First-principles data

[r²SCAN] CaLa2O4 [Fd-3m]: average electron effective mass = 0.93 m_e
[HSE06] Cs2PdC2 [P-3m1]: ion-clamped dielectric constant = 4.27, refractive index n = 2.07, optical birefringence = 0.496, electronic zero-frequency reflectivity R(0) = 0.121, αel = 18.4 Å³ per formula unit
[r2SCAN+rVV10] P4/mbm YB4(100) on Pnma PbBi2S4(100): shortest interatomic distance across the interface = 1.82 Å
[r²SCAN] K4Li2TiGe4O13 [P4nc]: energy above the hull (EAH) = 0.0 meV atom⁻¹, crystal binding energy relative to isolated atoms = 4.84 eV/atom, ρ = 3.43 g cm⁻³
[r²SCAN] LaMnSbO [P4/nmm], (110)-oriented surface, half a plane of MnO termination above LaSb: computed surface electronic gap = 0.73 eV
[r2SCAN shifted to the HSE06 gap] SrMgSn(PO4)2 [P-1]: long-wavelength refractive index = 1.72, ion-clamped dielectric constant = 2.95, real part of the complex refractive index at 589 nm = 1.75, double refraction at long wavelengths = 0.038, birefringence Δn at 589 nm = 0.046, reciprocal dispersive power = 32
[PBEsol] Si3As4 [P-43m] (remark: doubtful: the gap is so narrow that the bands may be inverted): average electron effective mass = 0.27 m_e
[r2SCAN+rVV10 shifted to the HSE06 gap] oxovanadium(V) phosphate [C2/m]: absorption threshold for vertical transitions at α = 1 μm⁻¹ = 3.66 eV, computed optical absorption onset relative to Eg = 0.31 eV, absorption threshold for vertical transitions at α = 10 μm⁻¹ = 3.78 eV, direct contribution to the absorption coefficient at 589 nm = 0.00 per μm, theoretical maximum power conversion efficiency of a 0.5 μm thick solar cell from direct absorption = 0.6 %
[r²SCAN] Ca2PtAu3Al4 [P-4m2]: average volume per atom = 20 Å^3/atom
[HSE06] ZnSb4O9 [P2/c]: computed direct gap Eg^dir = 3.72 eV, ρ = 6.24 g cm⁻³, energy above the convex hull of competing phases = 103 meV atom⁻¹
[r²SCAN] Cu2O [Pn-3m], vacancy of O next to interstitial H (remark: the atom fills the vacancy): complex binding energy ((V_O–H_i)^+ from V_O^0 + H_i^+, energy cost of separating the pair) = 0.47 eV
[r2SCAN+rVV10] orthorhombic germanium(II) sulfide, +5.4% [100]/[010] shear strain: average distance from each atom to its closest neighbor = 2.422 Å, d_min(S–first shell) = 2.422 Å, distance from S to its farthest first-shell neighbor = 2.433 Å